DFT results

* monoclinic TmMoO4F in C2/m, point defect S_{F}: r2SCAN with HSE06 band edges (remark: further charges may be stable) unpaired electron count at charge +3 0.00, unpaired electron count at charge +2 1, unpaired electron count at charge +1 0.00, unpaired electron count at charge -1 0.00
* monoclinic Sr2AuIn3 in Cm, point defect Tl_{In} (site 3 of 3), 1 in 12: HSE06 N(E) within ~0.4 eV of E_F 0.396 states/eV per atom
* monoclinic RbNaLi6Si2O8 in C2/m, conduction electrons: r2SCAN + spin-orbit coupling thermoelectric power (TEP) at 900 K with doping of 1e+18 per cubic centimetre -557 uV/K, thermoelectric power (TEP) at 900 K with doping of 1e+19 per cubic centimetre -360 uV/K, thermoelectric power (TEP) at 900 K with doping of 1e+20 per cubic centimetre -175 uV/K
* orthorhombic BaZn2Si2O7 in Cmcm, holes in the valence band: r2SCAN + spin-orbit coupling thermoelectric power (TEP) at 300 K with doping of 1e+18 per cubic centimetre 643 uV/K, thermoelectric power (TEP) at 300 K with doping of 1e+19 per cubic centimetre 445 uV/K, thermoelectric power (TEP) at 300 K with doping of 1e+20 per cubic centimetre 250 uV/K, thermoelectric power (TEP) at 300 K with doping of 1e+21 per cubic centimetre 80 uV/K
* monoclinic RbSn4S8 in C2/m, at 300 K: r2SCAN+rVV10 κ-weighted median phonon group velocity for transport along the least conductive direction 1.0 km/s, τ_median of heat carriers along the axis of smallest κ 16 ps
* orthorhombic Y3PdPt2 in Cmmm: r2SCAN reflectivity at 450 nm 35 %, reflectivity at 550 nm 48 %, reflectivity at 633 nm 56 %, reflectivity at 650 nm 57 %
* cubic Nb6CoGa in Pm-3: r2SCAN modulus of the cobalt nuclear quadrupole coupling e²Qq/h 6.85 MHz, highest ν_NQR(Co) 1.40 MHz, gallium electric field gradient (V_zz) -0.25 ×10²¹ V/m², η_Q(Ga) 0.35, modulus of the gallium nuclear quadrupole coupling e²Qq/h 1.03 MHz, highest ν_NQR(Ga) 0.524 MHz
* monoclinic Na2Ti(BO3)2 in C2/m: r2SCAN hull distance 8 meV per atom, cohesive energy (E_coh) 5.98 eV atom⁻¹, density 3.12 g cm⁻³
* Pm-3n V3Sb(100) on Pm-3n V3Sn(100): r2SCAN+rVV10 W_sep 4.95 J/m², shortest interatomic distance across the interface 2.46 Å, contact potential difference (CPD) -0.79 eV
* orthorhombic HfTi2Mo in Immm: r2SCAN reflectivity at 450 nm 54 %, reflectivity at 550 nm 55 %, reflectivity at 633 nm 52 %, reflectivity at 650 nm 53 %
* monoclinic La2WMoC3 in Cm: r2SCAN Im ε_inter at ħω = 0.5 eV 51, Im ε_inter at ħω = 0.75 eV 40, Im ε_inter at ħω = 1 eV 29, Im ε_inter at ħω = 1.25 eV 28, Im ε_inter at ħω = 1.5 eV 23, Im ε_inter at ħω = 2 eV 14
* triclinic Ag6CoF12 in P-1: r2SCAN+U cobalt electric field gradient (V_zz) 18.8 ×10²¹ V/m², η_Q(Co) 0.36, modulus of the cobalt nuclear quadrupole coupling e²Qq/h 191 MHz, highest ν_NQR(Co) 40.4 MHz
* monoclinic CuNbO3 in P21/c, +0.8% biaxial strain in the (100) plane: r2SCAN median ħω of optical transitions 3.274 eV, strain-induced change in total energy 0.541 meV per atom, average in-plane stress (tensile positive) 1.129 GPa
* tetragonal BaAg2Si2 in I4/mmm: r2SCAN (remark: metallic, and in good metals electrons carry most of the heat) bulk-to-shear modulus ratio 1.73, longitudinal sound velocity 4.46 km/s, transverse speed of sound 2.55 km/s, average speed of sound 2.83 km/s, Debye temperature T_D 302 K, minimum phonon thermal conductivity 0.68 W/(m K)
* tetragonal Ca5Pb4Al in P4/mmm, at 2 GPa: r2SCAN+rVV10 N(E) within ~0.2 eV of E_F 0.342 states/eV per atom
* tetragonal KVCl2F in P4/mmm: r2SCAN+U hull distance 40 meV per atom, density 2.86 g cm⁻³